Simulation summary

Within r2SCAN meta-GGA, TaCo2Ni [R-3m] is found to have a convex hull distance ΔE_hull of 8 meV/atom, a cohesive energy (E_coh) of 5.70 eV per atom, a DOS at E_F of 0.46 per eV per atom, a bare electronic specific heat coefficient γ of 4.36 mJ/(mol K²), a theoretical density of 12.54 g/cm^3 and a ΔH_f (incl. SOC) of -0.191 eV per atom.
Ba2GaAl4Ge3 [P-4m2] was studied in r2SCAN meta-GGA, where its convex hull distance ΔE_hull equals 104 meV/atom, its cohesive energy (E_coh) equals 3.67 eV per atom, its DOS at E_F equals 0.32 per eV per atom, its bare electronic specific heat coefficient γ equals 7.5 mJ/(mol K²) and its theoretical density equals 4.84 g/cm^3.
Within GGA-PBEsol, Fe3GaN [Pm-3m] is found to have a lowest ω_opt(Γ) (< 0 if imaginary) of 155.1 cm-1, an average linear thermal expansion coefficient at 300 K of 8.360 10⁻⁶/K, a mode-averaged Grüneisen parameter at T = 300 K of 1.976, a heat capacity at 300 K under constant pressure of 107.75 J/(mol K) and an entropy at 298.15 K of 123.60 J/(mol K).
CaZn₁₁ [No. 141] was studied in r2SCAN meta-GGA, where its isochoric heat capacity C_V at T = 50 K equals 104 J/(mol K), its isochoric heat capacity C_V at T = 100 K equals 214 J/(mol K), its isochoric heat capacity C_V at T = 200 K equals 272 J/(mol K), its isochoric heat capacity C_V at T = 298 K equals 287 J/(mol K), its isochoric heat capacity C_V at T = 600 K equals 296 J/(mol K) and its isochoric heat capacity C_V at T = 1000 K equals 298 J/(mol K).
CaYSe₂ [No. 123] was studied in r2SCAN meta-GGA, where its convex hull distance ΔE_hull equals 20 meV/atom, its cohesive energy (E_coh) equals 4.96 eV per atom, its DOS at E_F equals 0.29 per eV per atom, its bare electronic specific heat coefficient γ equals 2.76 mJ/(mol K²) and its theoretical density equals 4.83 g/cm^3.
Co₂CrS₄ [No. 111] was studied in PBEsol+DMFT, where its electronic specific heat coefficient equals 45.458 mJ/(mol K²).
Within r2SCAN meta-GGA, wadeite-type Rb₂SnSi₃O₉ is found to have an isochoric heat capacity C_V at T = 50 K of 58 J/(mol K), an isochoric heat capacity C_V at T = 100 K of 122 J/(mol K), an isochoric heat capacity C_V at T = 200 K of 206 J/(mol K), an isochoric heat capacity C_V at T = 298 K of 256 J/(mol K), an isochoric heat capacity C_V at T = 600 K of 328 J/(mol K) and an isochoric heat capacity C_V at T = 1000 K of 356 J/(mol K).
melt-quenched amorphous Al₀.₆₁P₀.₁₇B₀.₁₄Si₀.₀₈O₁.₇₁ was studied in r2SCAN+rVV10 (remark: a learned potential made the glass), where its vibrational entropy at 300 K equals 1.56 k_B per atom and its ZPE equals 102 meV/atom.
Within r2SCAN+rVV10, LaIrSb [No. 109] is found to have a convex hull distance ΔE_hull of 69 meV/atom, a cohesive energy (E_coh) of 5.83 eV per atom, a DOS at E_F of 0.45 per eV per atom, a bare electronic specific heat coefficient γ of 3.15 mJ/(mol K²), a theoretical density of 10.06 g/cm^3 and a ΔH_f (incl. SOC) of -0.941 eV per atom.
Within r2SCAN meta-GGA, WMo₂Al₈ [No. 12] is found to have a convex hull distance ΔE_hull of 1 meV/atom, a cohesive energy (E_coh) of 4.67 eV per atom, a DOS at E_F of 0.05 per eV per atom, a bare electronic specific heat coefficient γ of 1.2 mJ/(mol K²), a theoretical density of 5.99 g/cm^3 and a ΔH_f (incl. SOC) of -0.307 eV per atom.
Pr₂Ni₂I [No. 63] was studied in r2SCAN+rVV10, where its convex hull distance ΔE_hull equals 0.0 meV/atom, its DOS at E_F equals 0.63 per eV per atom, its bare electronic specific heat coefficient γ equals 7.50 mJ/(mol K²), its theoretical density equals 7.02 g/cm^3 and its total magnetization excluding 4f moments equals 0.46 μB per formula unit.
Within r2SCAN meta-GGA, tetrapalladium sulfide (Pd4S) [No. 114] is found to have a vibrational contribution to the entropy at 50 K of 22.5 J/(mol K), a vibrational contribution to the entropy at 100 K of 68.5 J/(mol K), a vibrational contribution to the entropy at 200 K of 138.5 J/(mol K), a vibrational contribution to the entropy at 298 K of 184.5 J/(mol K), a vibrational contribution to the entropy at 600 K of 269.5 J/(mol K) and a vibrational contribution to the entropy at 1000 K of 332.5 J/(mol K). Experimentally, it has a standard entropy of 180 J/(mol K) (298 K).